First-principles data

r²SCAN run on Fe3 P1 W2 (#194) finished: cell volume = 149.3 Å³, number of atoms in the cell = 12
Stillinger-Weber (force field) run on Hg1 S1 (#136) finished: cell volume V (Z = 4) = 216.8 Å³, volume per atom = 27.10 Å³
r²SCAN run on Dy4AlS2 (Cmcm) finished: cell volume = 677.0 Å³, number of atoms in the cell = 28
r²SCAN run on NbPd (P4/mmm) finished: volume of the conventional unit cell (Z = 1) = 32.18 Å³, volume per atom = 16.09 Å³